Computed values

Q: What does r²SCAN, from the optical spectrum give for RaNbO3 [P63/mmc]?
A: The plasma frequency of the Drude term is 2.50 eV.

Q: What does r²SCAN, from the optical spectrum give for Zr3Rh5 [Cmcm]?
A: The plasma frequency of the Drude term is 2.78 eV.

Task: estimate the r²SCAN, from the optical spectrum result for Al₁₀Si₂P₇ [I4̄m2].
Answer: plasma frequency of the Drude term 2.10 eV

Q: What does r²SCAN, from the optical spectrum give for thorium carbide (Th₂C₃) [I4̄3d]?
A: The plasma frequency of the Drude term is 2.23 eV.

Task: estimate the r²SCAN+rVV10, from the optical spectrum result for scandium titanium cobalt boride (Sc₂TiCo₅B₂) [P4/mbm].
Answer: plasma frequency of the Drude term 2.50 eV

Task: estimate the PBEsol, from the optical spectrum result for half-Heusler MgCuSn (wavelength: 633, thickness: 10).
Answer: plasma frequency of the Drude term 7.06 eV

Q: What does r²SCAN+rVV10, from the optical spectrum give for mercury tin sulfide (HgSnS) [Cmme]?
A: The plasma frequency of the Drude term is 4.09 eV.